First-principles data

ZnMnTi(PO4)3 in Cc
functional: r2SCAN+U
per-atom electron population of the occupied P(3p) states: 1.0
occupied P 3p band centre relative to the VBM: -6.30 eV
per-atom electron population of the occupied O(2p) states: 5.1
occupied O 2p band centre relative to the VBM: -4.09 eV

In3Pd4Zr in P4/mmm
functional: r2SCAN
per-atom electron population of the occupied In(5p) states: 2.2
EF-referenced center of mass of the occupied In 5p partial DOS: -3.45 eV

Sr2GaAsTe5 in Cmc21
functional: r2SCAN+rVV10
per-atom electron population of the occupied Ga(4s) states: 1.2
occupied Ga 4s band centre relative to the VBM: -6.94 eV
per-atom electron population of the occupied Ga(4p) states: 1.9
occupied Ga 4p band centre relative to the VBM: -4.83 eV
per-atom electron population of the occupied As(4s) states: 1.9
occupied As 4s band centre relative to the VBM: -10.38 eV

Y5ON4 in Immm
functional: r2SCAN
per-atom electron population of the occupied Y(4d) states: 1.5
EF-referenced center of mass of the occupied Y 4d partial DOS: -3.76 eV
per-atom electron population of the occupied O(2p) states: 4.9
EF-referenced center of mass of the occupied O 2p partial DOS: -5.95 eV
per-atom electron population of the occupied N(2p) states: 4.2
EF-referenced center of mass of the occupied N 2p partial DOS: -3.58 eV

Nb2CoS4 in Pnnm
functional: r2SCAN
per-atom electron population of the occupied Co(3d) states: 7.6
EF-referenced center of mass of the occupied Co 3d partial DOS: -2.57 eV
per-atom electron population of the occupied Nb(4d) states: 4.2
EF-referenced center of mass of the occupied Nb 4d partial DOS: -3.45 eV
per-atom electron population of the occupied S(3p) states: 4.5
EF-referenced center of mass of the occupied S 3p partial DOS: -4.48 eV

Pd3Li4 in I4/mmm
functional: r2SCAN
per-atom electron population of the occupied Pd(4d) states: 9.6
EF-referenced center of mass of the occupied Pd 4d partial DOS: -2.39 eV

NiSr2TeO6 in I4/m
functional: r2SCAN+U
per-atom electron population of the occupied Ni(3d) states: 8.2
occupied Ni 3d band centre relative to the VBM: -2.53 eV
per-atom electron population of the occupied Te(5s) states: 0.7
occupied Te 5s band centre relative to the VBM: -9.26 eV
per-atom electron population of the occupied Te(5p) states: 1.2
occupied Te 5p band centre relative to the VBM: -5.33 eV

Mg2NiPt in I4/mmm
functional: r2SCAN
per-atom electron population of the occupied Ni(3d) states: 9.1
EF-referenced center of mass of the occupied Ni 3d partial DOS: -1.40 eV
per-atom electron population of the occupied Pt(5d) states: 9.4
EF-referenced center of mass of the occupied Pt 5d partial DOS: -3.56 eV

C6H9AsO6 in R3c
functional: r2SCAN+rVV10
per-atom electron population of the occupied As(4p) states: 1.7
occupied As 4p band centre relative to the VBM: -3.71 eV
per-atom electron population of the occupied O(2p) states: 4.6
occupied O 2p band centre relative to the VBM: -3.31 eV

K2SnF6 in P42/mnm
functional: r2SCAN
per-atom electron population of the occupied F(2p) states: 5.7
occupied F 2p band centre relative to the VBM: -0.93 eV

PaIn2TlSe4 in P2/m
functional: r2SCAN+rVV10
per-atom electron population of the occupied Tl(6s) states: 1.9
EF-referenced center of mass of the occupied Tl 6s partial DOS: -5.22 eV
per-atom electron population of the occupied Tl(6p) states: 1.0
per-atom electron population of the occupied In(5s) states: 1.7
EF-referenced center of mass of the occupied In 5s partial DOS: -4.08 eV
per-atom electron population of the occupied In(5p) states: 1.1

Ba2PdPt4Sn3 in P-4m2
functional: r2SCAN
per-atom electron population of the occupied Ba(5p) states: 6.0
EF-referenced center of mass of the occupied Ba 5p partial DOS: -13.29 eV
per-atom electron population of the occupied Pd(4d) states: 9.4
EF-referenced center of mass of the occupied Pd 4d partial DOS: -2.21 eV
per-atom electron population of the occupied Pt(5d) states: 9.2
EF-referenced center of mass of the occupied Pt 5d partial DOS: -3.11 eV

Pd6TaTe in P4/mmm
functional: r2SCAN
per-atom electron population of the occupied Te(5p) states: 4.1
EF-referenced center of mass of the occupied Te 5p partial DOS: -4.39 eV

InPd2Sc3 in P4/mmm
functional: r2SCAN
per-atom electron population of the occupied Sc(3d) states: 1.8
EF-referenced center of mass of the occupied Sc 3d partial DOS: -2.20 eV
per-atom electron population of the occupied Pd(4d) states: 9.3
EF-referenced center of mass of the occupied Pd 4d partial DOS: -3.69 eV
per-atom electron population of the occupied In(5s) states: 1.2
EF-referenced center of mass of the occupied In 5s partial DOS: -5.90 eV

Mn2Fe3Ti(PO4)6 in P1
functional: r2SCAN+U
per-atom electron population of the occupied Mn(3d) states: 5.0
occupied Mn 3d band centre relative to the VBM: -3.06 eV
per-atom electron population of the occupied Fe(3d) states: 5.6
occupied Fe 3d band centre relative to the VBM: -6.18 eV
per-atom electron population of the occupied Ti(3d) states: 1.9
occupied Ti 3d band centre relative to the VBM: -4.66 eV

PdNi4Sc5 in P4/mmm
functional: r2SCAN
per-atom electron population of the occupied Sc(3d) states: 1.9
EF-referenced center of mass of the occupied Sc 3d partial DOS: -2.25 eV
per-atom electron population of the occupied Ni(3d) states: 8.9
EF-referenced center of mass of the occupied Ni 3d partial DOS: -2.12 eV
per-atom electron population of the occupied Pd(4d) states: 9.3
EF-referenced center of mass of the occupied Pd 4d partial DOS: -3.72 eV